Calculated properties

| Formula | Space group | Method | Result |
|---|---|---|---|
| MgTiRhTl | F-43m | r2SCAN | cell volume (16 atoms) 271.8 Å³; volume per atom 16.99 Å³ |
| cubic Ba2InO6Ta | Fm-3m | PBEsol | unit cell volume 566.9 Å³; number of formula units Z 4 |
| monoclinic Al2In4NSb5 | Pm | HISS | conventional cell volume 343.8 Å³; number of formula units Z 1; volume per atom 28.65 Å³ |
| orthorhombic In3Sb | Pmm2 | PBEsol | unit cell volume (4 atoms) 104.6 Å³; volume per atom 26.14 Å³ |
| monoclinic Mg4PbPd6Sn | C2/m | HSE06 | unit cell volume 402.9 Å³; number of atoms in the cell 24; volume per atom 16.79 Å³ |
| tetragonal BaP2Ti | P4/nmm | r2SCAN | volume of the conventional unit cell 205.1 Å³; number of atoms in the cell 8 |
| trigonal AgNiSn6 | P-3 | r2SCAN | unit-cell volume (Z = 3) 578.0 Å³; volume per atom 24.08 Å³ |
| tetragonal B2CPt2Sr | I4/mmm | MS-PBEl | unit cell volume 161.0 Å³; number of formula units Z 2 |
| Ir2Si3S3 | R-3 | r2SCAN+rVV10 | cell volume (hexagonal axes) 1624 Å³; number of atoms in the cell 96 |
| triclinic LuO3Sc | P-1 | r2SCAN | conventional cell volume (20 atoms) 257.6 Å³ |
| monoclinic MgSeTeZn | Cc | PET-OMat-S (machine-learned potential) | volume of the conventional unit cell 455.2 Å³; number of formula units Z 4 |
| monoclinic Ba3CO5 | C2/c | r2SCAN | unit cell volume 564.1 Å³; number of atoms in the cell 36 |
| orthorhombic BaCuS3Sc | Cmcm | PET-MAD-S 1.6 (machine-learned potential) | unit cell volume (Z = 4) 514.4 Å³ |
| orthorhombic CoGe2Y | Cmcm | r2SCAN | unit-cell volume (Z = 4) 280.2 Å³ |
| NaLi3Ta4O12 | Im-3 | r2SCAN | volume of the unit cell 432.8 Å³; number of formula units Z 2 |
| hexagonal Co2RhSb3 | P6_3/mmc | r2SCAN+rVV10 | unit-cell volume 206.4 Å³; number of formula units Z 2 |